orthorhombic MgCd₃Se₄ in Amm2, no. 38 / DFT-PBE / unit cell volume: 464.9 Å³ / number of formula units Z: 2 / volume per atom: 29.06 Å³
rhombohedral HfSeH₂ in R3m, no. 160 / DFT-r2SCAN / cell volume V (hexagonal axes, 12 atoms): 143.6 Å³
cubic HfVF₆ in Fm3̄m, no. 225 / DFT-r2SCAN / cell volume: 532.6 Å³ / number of formula units Z: 4 / volume per atom: 16.64 Å³
rhombohedral C₃GeSi₁₀ in R3m, no. 160 / MACE-MPA-0 (machine-learned potential) / conventional cell volume (hexagonal axes): 687.6 Å³ / number of atoms in the cell: 42
HfZrSn2Se4Te4 in C2/m / HSE06+D3(BJ) / unit cell volume: 629.3 Å³ / number of formula units Z: 2
orthorhombic Hf₃Zr₂TiPd₆ in Cmm2, no. 35 / DFT-HSE06 / unit cell volume: 432.5 Å³ / number of formula units Z: 2
Hg4CdSeTe4 in I-4 / DFT-PBEsol / cell volume: 652.1 Å³ / number of atoms in the cell: 20
cubic Pd₈H in F4̄3m, no. 216 / DFT-r2SCAN / unit-cell volume (36 atoms): 494.6 Å³
rhombohedral KClF₆ in R3̄m, no. 166 / BEEF-vdW / cell volume V (hexagonal axes): 390.4 Å³ / number of formula units Z: 3
cubic Ne in Im3̄m, no. 229 / DFT (LDA) / cell volume (2 atoms): 28.09 Å³
NbAgCo4 in F-43m / DFT-HSE06 (remark: doubtful) / unit cell volume (Z = 4): 332.0 Å³ / volume per atom: 13.83 Å³
rhombohedral Mo₃Te₃I in R3̄, no. 148 / DFT-r2SCAN / unit cell volume (hexagonal axes, Z = 6): 1141 Å³